Calculated properties

crystal; symmetry; case; method; remark; result
C4MoTi2W(11-20) surface; R3m, no. 160; 4.6 Å thick film; DFT (r2SCAN); -; work function 4.3 eV
CoF6GaNa; P-31c, no. 163; -; r2SCAN+U; -; "closest Ga–F contact distance 1.90 Å; closest Co–F contact distance 2.05 Å; closest Na–F contact distance 2.31 Å"
K2PaPo3; C2/m, no. 12; -; r2SCAN+rVV10; -; "energy above the hull (EAH) 0.0 meV/atom; energy of cohesion 3.68 eV per atom; calculated density 6.44 g cm⁻³; formation energy with SOC -0.927 eV per atom"
AgS3Ta; Cc, no. 9; -; QSGW with the vertex; -; "fundamental gap from vertex-corrected quasiparticle self-consistent GW 1.61 eV; Eg^dir (QSGW + vertex) 1.86 eV"
Ca5Mg3; I4/mcm, no. 140; -; DFT (r2SCAN); -; "unscreened intraband plasma energy 3.76 eV; minimum Drude plasma frequency over polarization directions 3.68 eV; energy of the lowest plasmon mode 9.27 eV; quasi-static Q_LSPR (−ε1/ε2) at 633 nm 3.1; total solar absorptance of an opaque surface 18 %; visible light transmission (VLT) through a 10 nm film 63 %"
B2Mg3O6; R-3c, no. 167; -; DFT (r2SCAN); -; "closest B–O contact distance 1.37 Å; closest Mg–O contact distance 2.07 Å"
Sc2Te; Pnma, no. 62; dilute Ni solute; DFT (r2SCAN); "it replaces Te; with a chemical potential of -2.72 eV for the replaced atom"; enthalpy of solution from the pure element -0.96 eV
Al2Ti3W; P4/mmm, no. 123; Re_W, on 1 of 4 sublattice sites; DFT (r2SCAN); -; density of states within about 0.4 eV of the Fermi energy 0.638 states/eV per atom